DFT results

formula  symmetry  case  method  remark  result
ordered Sn0.5Ge0.5Te  P63mc, No. 186  -  Boltzmann equation in r²SCAN+rVV10  -  proportion of κL due to wave-like phonon tunnelling at 300 K (Boltzmann equation, r2SCAN) 1.82 %; max/min LTC anisotropy at 300 K (DFT-r2SCAN + BTE) 6.62; minimum over directions of the lattice thermal conductivity κl at 300 K from r2SCAN Boltzmann transport 0.67 W/mK; average relative linewidth ⟨Γ/ω⟩ at 300 K from the r2SCAN phonon Boltzmann equation 1.57 %; mean κ_lat at T = 300 K obtained by solving the phonon Boltzmann equation with r2SCAN force constants 3.16 W/mK
C8H14ClNO  P21, No. 4  -  r²SCAN+rVV10 shifted to the HSE06 gap  -  n∞ 1.69; high-frequency dielectric constant ε∞ 2.86; real refractive index (589 nm) 1.72; birefringence Δn at long wavelengths 0.215; birefringence Δn at 589 nm 0.243; νd 30
Cd6S2Te3Se  Cm, No. 8  -  PET-MAD-S 1.6 (machine-learned potential)  -  frequency of the lowest Γ-point optical mode (negative values denote imaginary frequencies) 25.33 cm⁻¹
SnSe (010) (Cmcm) with a cubic Pt (100) overlayer  -  -  r²SCAN+rVV10  this method failed a lab check: work of separation  interface separation energy 2.03 J/m²
ordered In0.75Al0.25Sb  I-42m, No. 121  -  DFT-PBEsol  -  ρ_calc 5.369 g/cm3; mean NN distance 2.732 Å; cell parameter a 6.429 Å; c-axis lattice parameter 12.85 Å; average distance from the Sb site to its 4 nearest neighbors 2.784 Å
Pm-3m ScPt(110) on I41/amd ZrSiO4(110)  -  -  r²SCAN+rVV10  this method failed a lab check: work of separation  interface separation energy 1.31 J/m²
BaZnCl4  Pnna, No. 52  at 300 K  r²SCAN+rVV10  -  phonon frequency below which 50% of the heat is carried 27 cm⁻¹; phonon frequency below which 90% of the heat is carried 94 cm⁻¹
HfTi4Bi4  I4/m, No. 87  -  DFT (r2SCAN)  -  largest site-resolved magnetic moment 0.88 Bohr magnetons; magnetization 0.24 T; Fermi-level spin polarization magnitude 38 %; energy change from FM to the most stable non-FM ordering 7 meV per magnetic atom